We ran r²SCAN shifted to the HSE06 gap on RuTeSe in P2_13 and found that its direct absorption at 589 nm is 3.3 per μm and its efficiency of an ideal solar cell 0.5 μm thick by direct absorption is 20.2 %. We ran DFT-r2SCAN on Ca2Zn4GaSi3 in P-4m2 and found that its interband ε2 (0.5 eV) is 22, its interband ε2 (0.75 eV) is 18, its interband ε2 (1 eV) is 13, its interband ε2 (1.25 eV) is 11, its interband ε2 (1.5 eV) is 11 and its interband ε2 (2 eV) is 19. We ran DFT-r2SCAN on Mg3FeRu3Sb2TeO20 in Cmm2 and found that its net moment per magnetic atom with spins free to turn is 0.83 μB. We ran r²SCAN+U on Na2CrMoO4 in P2/m and found that its field gradient Vzz (Cr) is 0.75 ×10²¹ V/m², its field gradient's asymmetry (Cr) is 0.22, its quadrupole coupling size (Cr) is 2.71 MHz, its highest NQR line (Cr) is 1.36 MHz, its field gradient Vzz (Mo) is -3.49 ×10²¹ V/m² and its field gradient's asymmetry (Mo) is 0.80.